| Formula | Space group | System | Functional | Hydrolysis reaction energy ΔE for AsH3 generation [eV per H₂O] |
|---|---|---|---|---|
| BeZnGe2As4 | Pc | anion: As | DFT (r2SCAN) | -2.22 |